InRuSbO6 [P42nm] by DFT-r2SCAN -> ratio of bulk to shear moduli (K/G) 2.21, longitudinal elastic wave velocity (v$_{l}$) 7.11 km s⁻¹, v$_{t}$ 3.78 km s⁻¹, average acoustic velocity 4.22 km s⁻¹, Debye temperature T$_{D}$ 554 K, minimum lattice contribution to the thermal conductivity 1.6 W/mK
La$_{2}$Pd$_{6}$Cu [C2/m] by DFT-r2SCAN (remark: metallic, and in good metals electrons carry most of the heat) -> ratio of bulk to shear moduli (K/G) 3.80, longitudinal elastic wave velocity (v$_{l}$) 4.06 km s⁻¹, v$_{t}$ 1.79 km s⁻¹, average acoustic velocity 2.02 km s⁻¹, Debye temperature T$_{D}$ 227 K, minimum lattice contribution to the thermal conductivity 0.60 W/mK
tau-Ni$_{23}$B$_{6}$ by DFT-r2SCAN (remark: metallic, and in good metals electrons carry most of the heat) -> ratio of bulk to shear moduli (K/G) 2.47, longitudinal elastic wave velocity (v$_{l}$) 6.58 km s⁻¹, v$_{t}$ 3.37 km s⁻¹, average acoustic velocity 3.78 km s⁻¹, Debye temperature T$_{D}$ 531 K, minimum lattice contribution to the thermal conductivity 1.7 W/mK
ScMg$_{2}$Pd [Cmcm] by DFT-r2SCAN (remark: metallic, and in good metals electrons carry most of the heat) -> ratio of bulk to shear moduli (K/G) 2.89, longitudinal elastic wave velocity (v$_{l}$) 4.95 km s⁻¹, v$_{t}$ 2.41 km s⁻¹, average acoustic velocity 2.71 km s⁻¹, Debye temperature T$_{D}$ 296 K, minimum lattice contribution to the thermal conductivity 0.73 W/mK